compound; space group; case; functional; remark; result
Mo8VSc7Ba16O48; I4/mmm, tetragonal; -; r2SCAN+U; -; ΔEf -3.1 eV/atom
amorphous C65B35 at 3.013 g/cm³; -; -; r2SCAN with HSE06's shift; "a learned potential made the glass; this method failed a lab check: refractive index"; n(633 nm) 3.345
In4Ag2Y; P4/mmm, tetragonal; on the lattice of ScAg2In4; r2SCAN meta-GGA; -; density of states within about 0.2 eV of the Fermi energy 0.365 states/eV per atom
rhombohedral TaLiO3; -; Ru_i diffusion, +2 charge state; r2SCAN meta-GGA; -; 3D migration barrier 3.11 eV
Be2GeSiAs4; I-4, tetragonal; -; r2SCAN meta-GGA; -; "Fröhlich α (electrons) 0.090; electron-polaron binding energy Eb 3.9 meV; electron effective mass including polaronic renormalisation 0.32 m₀; valence-band Fröhlich constant 0.097; hole polaron binding energy 4.2 meV; hole effective mass including the polaron correction 0.33 m₀"
ZnC2O4N4H6; Pc, monoclinic; -; r2SCAN+rVV10; -; "average Bader volume of Zn 10.1 Å^3; average Bader volume of C 3.4 Å^3; average Bader volume of O 14.8 Å^3; average Bader volume of N 11.7 Å^3; average Bader volume of H 2.7 Å^3"
PdCdO3; R-3, rhombohedral; -; r2SCAN shifted to the HSE06 gap; -; "static refractive index n(0) 2.72; high-frequency dielectric constant 7.40; refractive index n (λ = 589 nm) 3.05; long-wavelength birefringence 0.112; double refraction for 589 nm light 0.111; threshold energy for direct absorption of 1 per micrometer 2.64 eV"
VSb3P6O24; P1, triclinic; -; r2SCAN+U; -; "average partial charge on vanadium by Bader partitioning 2.12 e; average partial charge on antimony by Bader partitioning 3.29 e; average partial charge on phosphorus by Bader partitioning 3.91 e; average partial charge on oxygen by Bader partitioning -1.48 e"